First-principles data

Within DFT-r2SCAN, BePt6RhTiSi (space group Imm2, orthorhombic) is found to have a rise of the highest Raman-active line for 1% of linear compression of 28.5 cm⁻¹.